[r2SCAN] IrO₃ (space group R-3c, #167) (remark: metallic, and in good metals electrons carry most of the heat): bulk over shear modulus = 1.28, longitudinal sound speed = 5.35 km/s, transverse sound speed = 3.31 km/s, mean sound speed = 3.65 km/s, Debye temperature = 494 K, minimum lattice thermal conductivity = 1.4 W/(m K)
[PET-OMAD-S (machine-learned potential)] C₆Mo₃TiV₂ (space group P3m1, #156): elastic constant C44 = 172.2 GPa, Poisson's ratio (Hill average) = 0.292, longitudinal speed of sound in a polycrystal = 8.211 km/s, transverse speed of sound in a polycrystal = 4.449 km/s, elastic Debye temperature = 694.7 K
[r2SCAN] Au₅Mn (space group Cmmm, #65): bulk modulus = 143 GPa
[HSE06+D3] BrF₃Ge (space group Cmc2₁, #36): calculated least direct gap = 5.56 eV, calculated band gap with spin-orbit coupling = 5.42 eV, density = 3.20 g/cm³, energy above competing phases = 15 meV/atom
[r2SCAN+rVV10 with HSE06 band edges] Ga₂Mg₂S₄Se (space group P-3m1, #164), Fe substitutional on Mg: unpaired electrons (charge +1) = 5, unpaired electrons (charge 0) = 4
[PBEsol] CoPdSn₄ (space group P4/mmm, #123): elastic constant C33 = 151.3 GPa, elastic constant C44 = 35.92 GPa, Poisson's ratio (Hill average) = 0.329, longitudinal speed of sound in a polycrystal = 4.164 km/s, transverse speed of sound in a polycrystal = 2.100 km/s, elastic Debye temperature = 255.7 K
[r2SCAN] sapphire (Al₂O₃), C–Ga defect pair (C_Al–Ga_Al) (remark: C_Al–Ga_Al(-4) has rearranged away from the named sites; the host may rearrange around C_Al–Ga_Al(-4); C_Al–Ga_Al(-4) may not be converged; the host may rearrange around C_Al(-3)): binding energy (positive if they attract) (C_Al(-3) + Ga_Al(-1) → C_Al–Ga_Al(-4)) = 2.24 eV
[r2SCAN] Ca₃MgPt₈ (space group R3m, #160): states at the Fermi level = 0.61 per eV per atom
[r2SCAN] film of Al₃Ir on a-HfSiO₄ (remark: a learned potential made the glass): work function of the parted electrode = 4.070 eV, unrelaxed work of separation = 1.206 J/m²
[r2SCAN] Sb₂Ti₃Zr (space group Pmc2₁, #26): sizes of spin moments (with spin-orbit coupling, Zr) = 0.19 μB
[SevenNet-l3i5 (machine-learned potential)] NbPt₂Ru₄Ta (space group I4/mmm, #139): lowest optical phonon at the zone centre (negative if imaginary) = -38.41 cm⁻¹
[r2SCAN] CaIn₅Pd₃ (space group Cmcm, #63): resistivity times mean free path along worst axis = 36.7 ×10⁻¹⁶ Ω m²
[r2SCAN] geikielite (MgO₃Ti), (01-12)-oriented surface, O-terminated, with O and MgTi beneath, from the bulk band edges: surface ionization energy = 6.89 eV
[r2SCAN] CuY₃ (space group Cmcm, #63): mean Bader charge (Y) = 0.79 e, mean Bader charge (Cu) = -2.36 e
[r2SCAN+rVV10] Co₆Nb₂Ta₅ (10-11) surface (space group R-3m, #166), 12.6-Å-thick slab: density of states within about 0.2 eV of the Fermi level = 1.142 states/eV per atom
[r2SCAN] CoNiO₂ (space group R-3m, #166): density of states within about 0.2 eV of the Fermi level = 0.202 states/eV per atom, mean Fermi velocity = 4.104 10⁵ m/s